First-principles data

formula	symmetry	case	experiment	functional	remark	result
LiAm(CO3)2	C2/c, #15	-	-	r²SCAN	-	Js 0.64 T
GaGeSe	R-3m, #166	-	-	r2SCAN with spin–orbit coupling	The undoped crystal's own electrons and holes change the coefficient by 10 μV/K or more up to 10¹⁸ per cm³ at 900 K, and the second set's often at heavier doping and lower temperature too. Those values hang on the gap, and on giving electrons and holes the same relaxation time. r2SCAN usually makes a gap too narrow. HSE06 gives these bands a gap of 0.98 eV	ratio of electrical conductivity to relaxation time at 600 K without doping 0.0061 ×10¹⁸ per Ω m s; ratio of electrical conductivity to relaxation time at 900 K without doping 0.089 ×10¹⁸ per Ω m s
Ag(111)/SiO2(0001) (quartz type)	-	-	Ag on SiO2: work of adhesion 0.174 J/m² (1373 K, liquid metal, in He-5%H2, sessile drop)	r2SCAN+rVV10	this method failed a lab check: a work of adhesion's change between two substrates	work of separation (WoS) 0.320 J/m^2; work of adhesion (capped at twice the metal surface energy) 0.320 J/m^2; wetting angle θ 138 degrees
ZrTaVO6	P4_2nm, #102	-	-	r2SCAN+U	-	energy separation to the next valence band of the same spin 0.00 eV
tritellurium dichloride	P2_1/c, #14	-	-	r2SCAN+rVV10	-	bandgap pressure coefficient αP -66.1 meV/GPa; theoretical hydrostatic deformation potential of the gap (dE_g/dlnV) 1.22 eV; theoretical direct-gap volume deformation potential aV 1.26 eV; B 18.5 GPa
PtSeS	C2/m	at 300 K	-	r2SCAN+rVV10	-	lattice thermal conductivity along the a axis 4.1 W/m·K; lattice thermal conductivity along the b axis 94 W/m·K; lattice thermal conductivity along [001] 78 W/m·K
Rb2MgSiS4	I-42m, #121	-	-	PET-OMAD-S (machine-learned potential)	-	bulk modulus B 28 GPa
CsYbBr3	Pm-3m, #221	holes	-	r2SCAN with spin–orbit coupling	The undoped crystal's own electrons and holes change the coefficient by 10 μV/K or more up to 10¹⁸ per cm³ at 300 K, up to 10²⁰ at 600 K and up to 10²¹ at 900 K, and the second set's often at heavier doping and lower temperature too. Those values, of which some even have their sign reversed, hang on the gap, and on giving electrons and holes the same relaxation time. r2SCAN usually makes a gap too narrow. HSE06 gives these bands a gap of 2.36 eV; The holes are so heavy that they may hop rather than move in bands, which the calculation assumes	thermopower S with 1e+18 carriers/cm³ at 900 K -254 μV K⁻¹; thermopower S with 1e+19 carriers/cm³ at 900 K -261 μV K⁻¹; thermopower S with 1e+20 carriers/cm³ at 900 K -306 μV K⁻¹; thermopower S with 1e+21 carriers/cm³ at 900 K 4 μV K⁻¹
C12H8Br2CoN4	P-1, #2	-	-	r2SCAN+rVV10	-	Co 3d electron count per atom (filled states) 7.3; occupied Co 3d band center relative to the valence band maximum -2.07 eV; C 2p electron count per atom (filled states) 2.5; occupied C 2p band center relative to the valence band maximum -5.70 eV; N 2p electron count per atom (filled states) 3.4; occupied N 2p band center relative to the valence band maximum -4.43 eV
LiMnPO4	Cmcm	-	-	r2SCAN+U	-	bulk modulus B 114 GPa
ZrSi2O6	C2/c, #15	Cl_O, 8f site at (0.14, 0.26, 0.21)	-	r2SCAN with HSE06 band edges	further charges may be stable	zero-phonon line energy E_ZPL for capture of a hole by the defect with charge 0 4.64 eV; Franck–Condon relaxation energy on hole trapping by the 0 charge state 1.10 eV; average phonon energy for hole capture in charge state 0 80 meV; lower bound on the Huang–Rhys factor S for hole capture in charge state 0 13.8; classical activation energy for non-radiative capture of a hole by the defect with charge 0 2.83 eV; Eem (radiative h⁺ capture, initial charge 0) 3.53 eV
spinel silicon nitride	-	B_Si, Wyckoff position 8a at (0.12, 0.12, 0.12), chemical potentials most favourable to the defect	-	r2SCAN with HSE06 band edges	-	defect formation energy E^f for a mid-gap Fermi level 2.86 eV
La3SiO2N3	Fmm2, #42	-	-	r²SCAN	-	longitudinal e_max 2.27 C/m2; effective d33 along the optimum direction 10.1 pC/N; maximum piezoelectric strain constant in shear 19.4 pC/N; unsigned hydrostatic piezo coefficient dh 9.1 pC/N; longitudinal g_max 22.8 mV m/N; square of the maximum thickness-mode electromechanical coupling factor 4.6 %
InVF4	C2/c, #15	-	-	r2SCAN+U	-	electron density-of-states effective mass 18 m_0; NC (300 K) 2e+21 cm^-3; energy of the next same-spin conduction band above the lowest conduction band 1.15 eV; hole effective mass 1.2 m_0; density of states effective mass of holes 2.1 m_0; effective density of states at the valence band edge at room temperature 7.5e+19 cm^-3
BeCd2ZnS4	R3m	-2.4% uniaxial strain along [11-20]	-	PBEsol	-	lowest optical phonon frequency at Γ (imaginary shown as negative) 32.13 1/cm; mean electronic dielectric constant ε∞ 6.132; static refractive index n(0) averaged over directions 2.476
MgO2	Pa-3	at 600 K	-	r²SCAN	-	ω at 50% κph accumulation 173 1/cm; ω at 90% κph accumulation 350 1/cm
MgCdAs4	Pc	-	-	r²SCAN	-	ΔEf -0.27 eV atom⁻¹
K3AlAs2	P-1, #2	-	-	r2SCAN+rVV10	-	electron effective mass 0.27 m_0
Y2Ni2Al	C2/c, #15	-	-	r²SCAN	-	minimum Ni–Ni interatomic distance 2.46 Å; minimum nickel–aluminum bond distance d_min 2.53 Å; minimum yttrium–nickel bond distance d_min 2.85 Å
(101) In4(P2S6)3 surface	P2_1/c, #14	terminated by 2 S (out of In2P2S6), with PS3 (out of InP2S6), InPS3 (out of InP2S6), In2P2S4 (out of In2P2S6) and InP2S6 beneath, from the bulk band edges	-	HSE06	-	surface ionization energy 6.92 eV
Y2Zn7Ga	P-4m2, #115	-	-	r²SCAN	-	ε″ (interband, 3 eV) 13; ε″ (interband, 5 eV) 7.7
Mg5In2Sn	I4/mmm, #139	-	-	r²SCAN	-	electronic density of states at the Fermi level N(EF) 0.38 per eV per atom
SrMg6Ga2	P4/mmm	-	-	r²SCAN	metallic, and in good metals electrons carry most of the heat	Pugh ratio (K/G) 1.61; longitudinal speed of sound 5.12 km/s; vt 2.99 km/s; average speed of sound 3.31 km/s; Debye temperature TD 344 K; minimum lattice contribution to the thermal conductivity 0.75 W/m·K
Y6Mg23Rh	Fm-3m, #225	-	-	r²SCAN	-	⟨q_Bader⟩(Y) 1.39 e; ⟨q_Bader⟩(Mg) -0.24 e; ⟨q_Bader⟩(Rh) -2.74 e